Computed values

DFT-r2SCAN gives Cu2ZnSiSe2S2 (P1, #1) a density of 4.72 g/cm³, an energy above competing phases of 5 meV/atom and a cohesive energy of 3.69 eV/atom. r2SCAN+rVV10 predicts that YAlS3 (Ama2, #40) (remark: elastically unstable) has a density of 2.78 g/cm³. DFT-r2SCAN predicts that Sc4ZnGa3 (R-3m, #166) has a density of 5.09 g/cm³, an energy above competing phases of 31 meV/atom, a cohesive energy of 3.86 eV/atom and a states at Fermi level of 0.45 per eV per atom. As measured, Ba2YNbO6 (Fm-3m) has a density of 6.11 g/cm³. DFT-r2SCAN gives Ba2YNbO6 (Fm-3m) a density of 6.06 g/cm³, an energy above competing phases of -68 meV/atom and a cohesive energy of 6.56 eV/atom. DFT-r2SCAN predicts that Pt3Zn2Al (Cmmm, #65) has a density of 14.40 g/cm³, a mean distance to the nearest neighbour of 2.604 Å, a lattice constant a of 4.460 Å, a lattice constant b of 13.51 Å, a lattice constant c of 2.845 Å and a mean distance from the Pt site to its 8 nearest neighbours of 2.657 Å. DFT-r2SCAN predicts that TiMnH (Pmma, #51) has a density of 5.55 g/cm³, a cohesive energy of 3.66 eV/atom and a states at Fermi level of 0.61 per eV per atom. r2SCAN+rVV10 gives tin zirconium zinc gallium oxide glass (Sn0.54Zr0.29Zn0.1Ga0.07O1.865) (remark: a learned potential made the glass) a density of 6.033 g/cm³, a Young's modulus of 133.430 GPa, a mean coordination of the cations of 5.761, a mean bond length of 2.069 Å and a formation energy of -2.321 eV/atom. DFT-r2SCAN gives Cs3KLiInSn3 (Cc, #9) a density of 3.96 g/cm³, an energy above competing phases of 8 meV/atom and a cohesive energy of 2.21 eV/atom. HSEsol gives BaW2O6 (Cmcm, #63) a density of 8.12 g/cm³ and an energy above competing phases of 54 meV/atom. DFT-r2SCAN gives Nb2NiP (P2_1/m, #11) a density of 7.91 g/cm³, an energy above competing phases of -4 meV/atom, a cohesive energy of 6.02 eV/atom and a states at Fermi level of 0.53 per eV per atom. r2SCAN+rVV10 predicts that Si28.3Mg10O51.8N9.9 glass (remark: a learned potential made the glass) has a density of 2.641 g/cm³, a Young's modulus of 98.325 GPa, a mean coordination of the cations of 4.124, a mean bond length of 1.755 Å and a formation energy of -2.626 eV/atom. DFT-r2SCAN gives Pd6Te (R-3m, #166) (remark: elastically unstable) a density of 11.4 g/cm³.